Calculations on CoNaF4 (P21/c) with r2SCAN+U yield a volume of the unit cell of 149.8 Å³ and a number of formula units Z of 2.
Calculations on Cr8V3Ti (P-4m2) with DFT (PBEsol) yield a volume of the unit cell of 148.1 Å³, a number of atoms in the cell of 12 and a volume per atom of 12.34 Å³.
Calculations on Pb3SSeTe (P3m1) with DFT (PBEsol) yield a volume of the unit cell of 174.1 Å³ and a number of formula units Z of 1.
Calculations on Ga2RuNiY (I-4m2) with DFT (r2SCAN) yield a volume of the unit cell of 169.7 Å³ and a number of atoms in the cell of 10.
With hybrid DFT (HSE06), we obtain for K2BaO2 (P42/nmc) a volume of the unit cell (10 atoms) of 239.8 Å³.
Calculations on rock-salt gallium monophosphide (Fm-3m) with PET-OMAD-S (machine-learned potential) yield a volume of the unit cell of 131.8 Å³ and a number of formula units Z of 4.
Calculations on InPS2 (R-3m) with DFT (r2SCAN) yield a volume of the unit cell (hexagonal axes) of 272.6 Å³ and a number of atoms in the cell of 12.
Calculations on Ga3V2Ti (Cmmm) with DFT (r2SCAN) yield a volume of the unit cell (Z = 2) of 176.0 Å³.
Calculations on In4AuIrLi (P4/mmm) with DFT (PBE) yield a volume of the unit cell of 144.4 Å³ and a number of atoms in the cell of 7.
Calculations on Hf2MgC (R3m) with DFT (r2SCAN) yield a volume of the unit cell (hexagonal axes) of 218.8 Å³ and a number of atoms in the cell of 12.
With DFT (r2SCAN), we obtain for Mg2Rh5GeB2 (P4/mbm) a volume of the unit cell of 253.4 Å³ and a number of atoms in the cell of 20.
Calculations on MgPt15Si8 (I-4m2) with DFT (r2SCAN) yield a volume of the unit cell (48 atoms) of 748.8 Å³.
With MACE-MPA-0 (machine-learned potential), we obtain for Zn2Mg2CdO5 (C2) a volume of the unit cell of 261.7 Å³ and a number of atoms in the cell of 20.
With DFT (PBEsol), we obtain for K3CuAg2C6 (C2/m) (remark: doubtful: it relaxed to a cell whose proportions differ from the given one's by over 8%) a volume of the unit cell (Z = 2) of 551.0 Å³.
With r2SCAN+D3(BJ), we obtain for LaKGe2O6 (Imm2) a volume of the unit cell of 217.6 Å³ and a number of formula units Z of 2.
With DFT (PBE), we obtain for Al3In3WO12 (R3) a volume of the unit cell (hexagonal axes, Z = 3) of 646.3 Å³.
Calculations on NaCl-type zirconium monosulfide with DFT (r2SCAN) yield a volume of the unit cell of 142.6 Å³, a number of atoms in the cell of 8 and a volume per atom of 17.83 Å³.
With DFT (r2SCAN), we obtain for niobium digermanide (NbGe2) (Cmcm) a volume of the unit cell of 201.2 Å³ and a number of formula units Z of 4.
Calculations on Be3Ti (Immm) with DFT (PBE) yield a volume of the unit cell (8 atoms) of 84.61 Å³ and a volume per atom of 10.58 Å³.
With r2SCAN+rVV10, we obtain for CrBi2Se4Cl (C2/m) a volume of the unit cell (Z = 2) of 391.0 Å³ and a volume per atom of 24.44 Å³.
With DFT (r2SCAN), we obtain for AgLaSi2 (P21/m) a volume of the unit cell (8 atoms) of 167.2 Å³.
With DFT (r2SCAN), we obtain for Ag (Fm-3m) a volume of the unit cell of 69.24 Å³, a number of atoms in the cell of 4 and a volume per atom of 17.31 Å³.
With DFT (r2SCAN), we obtain for H2SiO2 (Im-3) a volume of the unit cell (Z = 12) of 715.8 Å³.
With PET-OMAD-S (machine-learned potential), we obtain for Pd2YSi2 (I4/mmm) a volume of the unit cell of 166.3 Å³, a number of atoms in the cell of 10 and a volume per atom of 16.63 Å³.